First-principles data

HSEsol gives Sc2TeS2 (Immm) a total spin moment of 0.00 μB/formula unit.
PBEsol predicts that the Mn-Fe-Pd-Ni compound MnFePdNi (No. 25) (remark: another spin order may be lower) has a magnetic moment per formula unit of 7.20 μB.
r2SCAN gives Mo2O2IBr3 (P1) (remark: doubtful; another spin order may be lower) a magnetic moment per formula unit of 2.72 μB.
r2SCAN predicts that the Y-Hg compound YHg₂ (No. 139) has a total magnetic moment of 0.25 μB per formula unit.